DFT results

| crystal | symmetry | method | result |
|---|---|---|---|
| NaRhSn$_2$ | Cmcm | r²SCAN | conventional cell volume 344.2 Å³; number of formula units Z 4 |
| Ta$_4$Pd$_3$Pt$_3$ | Cmmm | HSE | conventional cell volume (Z = 2) 317.5 Å³; volume per atom 15.87 Å³ |
| CuMg(OH)$_4$ | Pm | r2SCAN+D3 | conventional cell volume 84.20 Å³; number of atoms in the cell 10 |
| RhPt | P4/mmm | GGA-PBEsol | conventional cell volume (Z = 1) 28.49 Å³; volume per atom 14.24 Å³ |
| ordered HgS$_{0.5}$Se$_{0.5}$ | R$\bar{3}$m | GGA-PBEsol | conventional cell volume (hexagonal axes) 259.7 Å³; number of atoms in the cell 12 |
| Sr$_2$MnGe$_2$O$_7$ | P$\bar{4}$2$_1$m | r2SCAN+U | conventional cell volume 366.0 Å³; number of atoms in the cell 24 |
| half-Heusler YPtSb | - | LDA | conventional cell volume (12 atoms) 271.6 Å³ |
| Ti$_3$SnO$_8$ | Immm | r2SCAN+D3(BJ) | conventional cell volume 258.1 Å³; number of formula units Z 2; volume per atom 10.75 Å³ |
| CaO$_2$ | Immm | r²SCAN | conventional cell volume 76.20 Å³; number of atoms in the cell 6 |
| Pt5IrGe3 | Amm2 | r²SCAN | conventional cell volume 277.9 Å³; number of atoms in the cell 18 |
| H$_4$NiO$_2$Br$_2$ | C2/m | GGA-PBEsol | conventional cell volume 234.3 Å³; number of formula units Z 2 |
| rhombohedral Bi2Se3 | R-3m | rev-vdW-DF2 | conventional cell volume (hexagonal axes) 434.7 Å³; number of formula units Z 3; volume per atom 28.98 Å³ |
| BaLa$_2$Mn | R3m | GGA-PBEsol | conventional cell volume (hexagonal axes, 12 atoms) 413.7 Å³ |
| CuAl2-type Ta$_2$Ni | - | EAM (force field) | conventional cell volume (12 atoms) 185.2 Å³ |
| CaMgBiI | R$\bar{3}$m | r2SCAN+D3(BJ) | conventional cell volume (hexagonal axes) 817.3 Å³; number of formula units Z 6; volume per atom 34.06 Å³ |
| Y$_2$TaNbSn$_2$ | P$\bar{4}$m2 | PET-MAD-S 1.6 (machine-learned potential) | conventional cell volume 144.2 Å³; number of formula units Z 1 |
| cubic perovskite BaNbO$_3$ | Pm$\bar{3}$m | r²SCAN | conventional cell volume 68.95 Å³; number of formula units Z 1; volume per atom 13.79 Å³ |
| A15 Nb$_3$Ge | - | MACE-MPA-0 (machine-learned potential) | conventional cell volume 136.6 Å³; number of atoms in the cell 8 |
| Pb$_{12}$S$_{10}$TeSe | C2/m | PET-OMAD-S (machine-learned potential) | conventional cell volume 1276 Å³; number of formula units Z 2; volume per atom 26.58 Å³ |
| Ag$_2$Al | Pnma | r²SCAN | conventional cell volume 198.1 Å³; number of atoms in the cell 12; volume per atom 16.51 Å³ |
| MgCuIn | I4mm | WC | conventional cell volume (Z = 2) 107.6 Å³ |
| antiperovskite Sc$_3$SnC | - | GGA-PBE | conventional cell volume 93.51 Å³; number of atoms in the cell 5; volume per atom 18.70 Å³ |
| Cu$_2$InGaSe$_3$S | Cm | GGA-PBEsol | conventional cell volume 349.6 Å³; number of formula units Z 2 |
| LiBF$_4$ | Pmn2$_1$ | GGA-PBEsol | conventional cell volume (Z = 2) 120.8 Å³; volume per atom 10.07 Å³ |